Computed values

formula  symmetry  theory  remark  result
Lu2IrGe2  C2/m  DFT (r2SCAN)  -  unit-cell volume 390.6 Å³; number of atoms in the cell 20
Ag4Br5Rb  I-4, tetragonal  r2SCAN+rVV10  -  unit-cell volume 607.8 Å³; number of formula units Z 2
AlFe3Mg2  R-3m, rhombohedral  DFT (r2SCAN)  doubtful  unit-cell volume (hexagonal axes) 271.3 Å³; number of atoms in the cell 18; volume per atom 15.07 Å³
D03 Ta3W  Fm-3m  DFT (r2SCAN)  -  unit-cell volume (Z = 4) 277.9 Å³
As2CuGa3Se2  P-4m2, tetragonal  DFT (r2SCAN)  -  unit-cell volume 178.4 Å³; number of atoms in the cell 8
Ag3Al4Co  C222, orthorhombic  EAM (force field)  doubtful: it relaxed to a cell whose proportions differ from the given one's by over 8%  unit-cell volume 256.6 Å³; number of formula units Z 2; volume per atom 16.04 Å³
AgBi3Cl2O4  Amm2, orthorhombic  DFT (r2SCAN)  -  unit-cell volume 368.4 Å³; number of atoms in the cell 20
C5H4N2O3Te2  P-1, triclinic  rVV10  -  unit-cell volume 430.3 Å³; number of atoms in the cell 32; volume per atom 13.45 Å³